At the r²SCAN level, Li4HP5O15 (space group P-1, no. 2) shows an elastic constant (C24) of 3.2 GPa, an elastic constant (C25) of 6.5 GPa, an elastic constant (C26) of 1.0 GPa, an elastic constant (C34) of 38.8 GPa, an elastic constant (C35) of 0.5 GPa and an elastic constant (C36) of 9.3 GPa.
According to r²SCAN, HfPdSi (space group Pnma) has an elastic constant (C44) of 110 GPa, an elastic constant (C55) of 104 GPa and an elastic constant (C66) of 128 GPa.